Calculated properties

Task: estimate the r2SCAN, harmonic, at constant volume result for Fe2VAl (R3m).
Answer: harmonic heat capacity at 298 K by r2SCAN 84.4 J/(mol K)

Task: estimate the r2SCAN, harmonic, at constant volume result for CoNi4Be8 (#139).
Answer: harmonic heat capacity at 298 K by r2SCAN 240 J/(mol K)

Q: What does r2SCAN, harmonic, at constant volume give for BiAl(BO3)2 (#148)?
A: The harmonic heat capacity at 298 K by r2SCAN is 155 J/(mol K).

Q: What does r2SCAN, harmonic, at constant volume give for beta-Ge3N4?
A: The harmonic heat capacity at 298 K by r2SCAN is 114.1 J/(mol K).